Calculated properties

crystal & space group & theory & result \\
\hline
monoclinic ZnMgSiO$_{4}$ & C2/m & CHGNet 0.3.0 (machine-learned potential) & volume of the conventional unit cell (28 atoms) 304.5 Å³; volume per atom 10.88 Å³ \\
orthorhombic RuFeSi$_{8}$ & Cmmm & SevenNet-0 (machine-learned potential) & volume of the conventional unit cell (Z = 2) 295.1 Å³; volume per atom 14.76 Å³ \\
triclinic Ti$_{3}$ZrCa$_{4}$Ge$_{4}$O$_{20}$ & P$\bar{1}$ & DFT-r2SCAN & volume of the conventional unit cell (32 atoms) 394.9 Å³ \\
rhombohedral Sc$_{4}$Sb$_{3}$AsO$_{12}$ & R3m & DFT-PBEsol & volume of the conventional unit cell (hexagonal axes) 869.1 Å³; number of formula units Z 3; volume per atom 14.49 Å³ \\
rhombohedral NiCo$_{5}$Rh$_{2}$ & R3m & SevenNet-0 (machine-learned potential) & volume of the conventional unit cell (hexagonal axes) 282.1 Å³; number of atoms in the cell 24 \\
rhombohedral AuPd & R$\bar{3}$m & EAM (force field) & volume of the conventional unit cell (hexagonal axes) 95.06 Å³; number of atoms in the cell 6; volume per atom 15.84 Å³ \\
cubic Ga$_{8}$Au$_{3}$Pt & Pm$\bar{3}$m & DFT-r2SCAN & volume of the conventional unit cell (12 atoms) 223.2 Å³ \\
tetragonal MoHfO$_{5}$ & I4mm & PET-OMat-S (machine-learned potential) & volume of the conventional unit cell (14 atoms) 271.2 Å³ \\
monoclinic Mg$_{2}$O$_{5}$S & C2/m & DFT-r2SCAN & volume of the conventional unit cell (Z = 4) 403.5 Å³ \\
orthorhombic Ga$_{2}$CoHf & Cmcm & SevenNet-0 (machine-learned potential) & volume of the conventional unit cell (16 atoms) 244.6 Å³; volume per atom 15.29 Å³ \\
tetragonal V$_{2}$Nb$_{5}$ & I4/mmm & DFT-r2SCAN & volume of the conventional unit cell 238.0 Å³; number of atoms in the cell 14 \\
Ta3PtB4 & Pmmm & r²SCAN+SOC & volume of the conventional unit cell (8 atoms) 87.74 Å³; volume per atom 10.97 Å³ \\
MgF2 & P42/nmc & DFT-r2SCAN & volume of the conventional unit cell 63.06 Å³; number of atoms in the cell 6 \\
trigonal Al$_{2}$Mo$_{3}$Ti$_{3}$C$_{4}$ & P3m1 & DFT-PBE & volume of the conventional unit cell (Z = 1) 149.8 Å³; volume per atom 12.48 Å³ \\
orthorhombic CoMnP & Pnma & DFT-r2SCAN & volume of the conventional unit cell (12 atoms) 135.6 Å³ \\
cubic Ir$_{3}$Cr & Pm$\bar{3}$m & PET-OMat-S (machine-learned potential) & volume of the conventional unit cell (4 atoms) 55.65 Å³ \\
orthorhombic NiSi & Pmmn & rev-vdW-DF2 & volume of the conventional unit cell 46.55 Å³; number of atoms in the cell 4 \\
NbReO6 & R3 & DFT-r2SCAN & volume of the conventional unit cell (hexagonal axes, 24 atoms) 327.8 Å³ \\
VO(SeO3)·H2O & P-1 & r²SCAN+U+rVV10 & volume of the conventional unit cell 192.4 Å³; number of atoms in the cell 18 \\
monoclinic Na$_{2}$Cu(SO$_{4}$)$_{2}$·2H$_{2}$O & P2$_{1}$/c & DFT-r2SCAN & volume of the conventional unit cell (Z = 2) 381.1 Å³ \\
Y2CuGa & P4/mmm & DFT-r2SCAN & volume of the conventional unit cell 87.51 Å³; number of formula units Z 1; volume per atom 21.88 Å³ \\
tetragonal AcLi$_{2}$BSe$_{4}$ & I$\bar{4}$2m & DFT-PBEsol & volume of the conventional unit cell (16 atoms) 338.3 Å³ \\
cubic Li$_{2}$O & Fm$\bar{3}$m & DFT-PBEsol & volume of the conventional unit cell 95.88 Å³; number of atoms in the cell 12 \\
orthorhombic VMgKO$_{4}$ & Cmcm & PET-OMAD-S (machine-learned potential) & volume of the conventional unit cell 368.4 Å³; number of formula units Z 4 \\